Computed values

Q: What does HSEsol give for BLiO2 [P21/c, monoclinic]?
A: The cell volume V (16 atoms) is 145.3 Å³.

Task: estimate the HSE06 hybrid DFT result for Mg2SSe3Sn2 [P3m1, trigonal].
Answer: conventional cell volume 244.7 Å³ and number of formula units Z 1

Task: estimate the DFT (PBEsol) result for Co5Mg3O8 [Pm, monoclinic] (remark: not the ground state).
Answer: unit cell volume (16 atoms) 178.1 Å³

Q: What does r2SCAN+U give for CoO4Sc2 [Fd-3m, cubic]?
A: The unit cell volume is 669.2 Å³ and the number of formula units Z is 8.

Task: estimate the r2SCAN+U result for CdCl6InNp [P-31c, trigonal].
Answer: unit cell volume 583.4 Å³ and number of formula units Z 2

Q: What does r2SCAN meta-GGA give for BiO6VZn2 [Pnma, orthorhombic]?
A: The unit-cell volume is 525.6 Å³, the number of formula units Z is 4 and the volume per atom is 13.14 Å³.

Task: estimate the r2SCAN+rVV10 result for TiTeO5 [P21/c].
Answer: unit cell volume (28 atoms) 306.9 Å³

Task: estimate the revPBE result for KLaHf2O6 [Amm2].
Answer: volume of the unit cell (20 atoms) 287.5 Å³

Task: estimate the r2SCAN meta-GGA result for InMnSi [P21, monoclinic].
Answer: conventional cell volume 312.8 Å³ and number of formula units Z 6

Q: What does DFT (PBEsol) give for NaTbS2 [R-3m]?
A: The volume of the conventional unit cell (hexagonal axes, Z = 3) is 267.1 Å³ and the volume per atom is 22.26 Å³.

Q: What does DFT (PBEsol) give for LaSc3 [Cmmm, orthorhombic]?
A: The conventional cell volume is 204.6 Å³ and the number of atoms in the cell is 8.

Q: What does HSE06 hybrid DFT give for BiO4Y [C2/c, monoclinic]?
A: The cell volume V (24 atoms) is 313.6 Å³ and the volume per atom is 13.07 Å³.

Q: What does MS2 give for KSbSr [F-43m, cubic]?
A: The unit cell volume is 510.1 Å³ and the number of atoms in the cell is 12.

Task: estimate the r2SCAN+rVV10 result for F4LiOTa [C2/c, monoclinic].
Answer: unit-cell volume 356.7 Å³ and number of formula units Z 4

Task: estimate the r2SCAN meta-GGA result for BaLaO5Ti2 [P4/mmm, tetragonal].
Answer: unit-cell volume 121.7 Å³ and number of formula units Z 1

Task: estimate the r2SCAN meta-GGA result for Cu2P2Th [P-3m1, trigonal].
Answer: unit cell volume 90.30 Å³ and number of formula units Z 1